Simulation summary

According to r2SCAN+rVV10, P42/mnm Ti2N(110) on Fm-3m TaN(100), fit 2 has a work per unit area to separate the interface into two free surfaces of 4.04 J/m2, a minimum interfacial distance of 1.96 Å and a work function difference (Ti$_{2}$N minus TaN) of 0.155 eV. At the vdW-DF2 level, Br$_{2}$I$_{2}$Ti (space group Cmmm) (+5.4% [001]/[100] shear strain) shows a computed minimum vertical band gap of 0.230 eV. According to derived from AMSET without the carriers' screening of phonons (r2SCAN's bands fitted to HSE06's, with spin-orbit coupling), and from the phonons' Boltzmann equation (r2SCAN+rVV10), Sn2GeTe3 (space group Cmc21) (temperature: 300) has a figure of merit zT at 600 K and optimal hole doping, with κ$_{l}$ scaled from its 300 K value of 1.43. At the GGA-PBEsol level, AgRbSe (space group P4/nmm) (remark: without LO-TO splitting) shows a top zone-centre optical mode of 138 1/cm. According to r2SCAN+rVV10, BaIn$_{2}$P$_{2}$ (space group P2$_{1}$/m) (at T = 600 K) has an intragrain lattice thermal conductivity along a for a grain size of 100 nm of 1.1 W m⁻¹ K⁻¹, a lattice thermal conductivity κ$_{L}$ of an individual 100 nm crystallite along the b axis of 1.8 W m⁻¹ K⁻¹ and a lattice thermal conductivity along the c axis within a single 100 nm grain of 0.75 W m⁻¹ K⁻¹. At the r2SCAN meta-GGA level, Y2RuB10 (space group Pbam) shows a nearest-neighbour spacing d(B–B) of 1.66 Å, a Ru–B nearest-neighbor distance of 2.20 Å and an Y–B nearest-neighbor distance of 2.90 Å. According to r2SCAN+rVV10, Cu$_{2}$NiTe$_{4}$Zn (space group I$\bar{4}$2m) has a 5s-projected electron count per Te site in the occupied bands of 1.8, a barycentre of the filled part of the Te 5s band referenced to the Fermi energy of -11.42 eV, a 5p-projected electron count per Te site in the occupied bands of 4.6 and a barycentre of the filled part of the Te 5p band referenced to the Fermi energy of -2.93 eV. At the r2SCAN meta-GGA level, KMoO$_{6}$P (space group Fddd) shows a conduction-band Fröhlich electron–phonon coupling constant of 8.59, a Fröhlich coupling constant α for holes of 8.33 and a mean LO phonon frequency ω$_{LO}$ of 56 meV. At the r2SCAN+rVV10 level, hexagonal Co(0001) with a B2 NdZn(111) overlayer shows a work per unit area to separate the interface into two free surfaces of 3.15 J/m2, a minimum interfacial distance of 2.48 Å and a work function difference (NdZn minus Co) of -1.08 eV. At the r2SCAN and HSE06 level, C$_{2}$CsGdO$_{6}$ (space group P$\bar{1}$) shows a wavenumber ν̃ of the most intense IR line of 1473 1/cm, an intensity of the strongest IR band of 1386 km/mol, a total IR intensity of 7359 km/mol and a largest ω$_{LO}$ among the polar modes of 1596 1/cm. At the r2SCAN+rVV10 level, Au$_{2}$BiTe (space group R$\bar{3}$m) shows an Au-5d N(E$_{F}$) per eV per Au atom of 0.14, a Bi-6s N(E$_{F}$) per eV per Bi atom of 0.031, a Bi-6p N(E$_{F}$) per eV per Bi atom of 0.61, a Te-5s N(E$_{F}$) per eV per Te atom of 0.021 and a Te-5p N(E$_{F}$) per eV per Te atom of 0.73. According to HSE06 hybrid DFT, a neutral Bi-on-Ag antisite in SrAg2BiF8 (space group P-1) (36-atom cell) has a N(E) within ~0.4 eV of E$_{F}$ of 0.331 states/eV per atom. According to r2SCAN+rVV10, Mn$_{2}$S$_{5}$Sc$_{2}$ (space group C222$_{1}$) has a magnetic moment of 0.00 μ_B/atom. According to GGA-PBEsol, Co$_{4}$MoTa (space group F$\bar{4}$3m) has a wavenumber of the lowest-lying optical phonon at the Brillouin zone centre (negative if imaginary) of -73.03 1/cm. According to r2SCAN meta-GGA, Ni$_{3}$P (trinickel phosphide) (space group Cmcm) has a bare plasma frequency ω$_{pl}$ of 4.11 eV, a root mean square (RMS) electron velocity on the Fermi surface of 4.21 ×10⁵ m/s, a bulk resistivity × electron mean free path of 12.6 ×10⁻¹⁶ Ω m², a lowest Drude plasma frequency of 3.27 eV, a Drude plasma energy (maximum over directions) of 5.07 eV and a product of resistivity and electron mean free path along the most favourable axis of 8.20 ×10⁻¹⁶ Ω m². At the r2SCAN meta-GGA level, Ga$_{4}$RhRu$_{2}$Y (space group R$\bar{3}$m) shows a bulk elastic modulus of 135 GPa. According to HSE06 hybrid DFT, a missing In atom in CuAu-I AlAs$_{2}$In has a (3+/1+) defect level above the top of the valence band of 0.40 eV, a (3+/1+) defect level below the bottom of the conduction band of 1.13 eV, a (1+/1-) defect level above the top of the valence band of 0.61 eV, a (1+/1-) defect level below the bottom of the conduction band of 0.92 eV, a (1-/2-) defect level above the top of the valence band of 0.78 eV and a (1-/2-) defect level below the bottom of the conduction band of 0.75 eV. According to r2SCAN meta-GGA, MgRhAs (space group P-62m) has a density of electronic states at ε$_{F}$ of 0.31 per eV per atom. According to r2SCAN+rVV10, the (100) surface plane of PbSe$_{4}$Sn$_{3}$ (space group Pm$\bar{3}$m) has a surface energy of 0.32 J/m2. According to r2SCAN+rVV10, ZnCoS2 (space group Pmc21) has a bulk elastic modulus of 79 GPa. According to r2SCAN+rVV10, C$_{16}$H$_{10}$S$_{2}$ (space group P$\bar{1}$) has a shear modulus of 4.3 GPa, a Young's modulus of 11.4 GPa, a Poisson's ratio of 0.33, a calculated density of 1.43 g/cm³, a B of 10.7 GPa and a universal anisotropy index A^U of 2.9. At the r2SCAN+rVV10 level, La2SbTe (space group P4/mmm) shows a bare plasma frequency ω$_{pl}$ of 3.76 eV, a root mean square (RMS) electron velocity on the Fermi surface of 6.64 ×10⁵ m/s, a bulk resistivity × electron mean free path of 23.4 ×10⁻¹⁶ Ω m², a lowest Drude plasma frequency of 3.70 eV, a Drude plasma energy (maximum over directions) of 3.87 eV and a product of resistivity and electron mean free path along the most favourable axis of 22.7 ×10⁻¹⁶ Ω m². According to r2SCAN+rVV10, TiVSe4 (space group C2/m) has a worst-axis ρ$_{0λ}$ of 176 ×10⁻¹⁶ Ω m² and a current spin polarisation P of -6 %. At the r2SCAN+rVV10 level, Cm2TeI2 (space group R-3m) shows a number of electrons in occupied 6d states per curium atom of 2.3, a number of electrons in occupied 5f states per curium atom of 7.2, a mean energy of the occupied curium 5f states measured from E$_{F}$ of -4.49 eV, a 5s-projected electron count per Te site in the occupied bands of 1.5, a barycentre of the filled part of the Te 5s band referenced to the Fermi energy of -12.86 eV and a 5p-projected electron count per Te site in the occupied bands of 4.2.